DFT results

Crystal & Symmetry & Case & Method & Remark & Zero-phonon line for electron capture in charge state 0 [eV] & Franck–Condon relaxation energy on electron trapping by the 0 charge state [eV] & Average phonon energy for electron capture in charge state 0 [meV] & Classical CC-diagram barrier to nonradiative electron trapping by a defect of charge 0 [eV] & Vertical emission energy for radiative electron capture by the 0 state [eV] & Emission bandwidth at 300 K for electron capture by a center of charge 0 [eV] \\
\hline
Pb$_6$B$_{10}$O$_{21}$ & #2 & N$_{\mathrm{O}}$, site 2i at 0.26 0.68 0.89 & r²SCAN with HSE06 band edges & further charges may be stable & 2.59 & 1.42 & 92 & 0.24 & 1.17 & 0.87 \\